{"formula": "monoclinic germanium ditelluride (GeTe2)", "sg": "P21/c", "xc": "rVV10", "volume of the unit cell [Å³]": 397.7, "number of formula units Z": 4}
{"formula": "TiHfS2Se2", "sg": "P3m1", "xc": "PET-OMat-S+D3(BJ) (machine-learned potential)", "volume of the unit cell [Å³]": 127.6, "number of atoms in the cell": 6}
{"formula": "Pr2MgNiO6", "sg": "P31c", "xc": "r2SCAN meta-GGA", "volume of the unit cell (Z = 2) [Å³]": 234.2}
{"formula": "CsAuSe2", "sg": "Cmcm", "xc": "r²SCAN+rVV10", "volume of the unit cell [Å³]": 648.3, "number of formula units Z": 4, "volume per atom [Å³]": 40.52}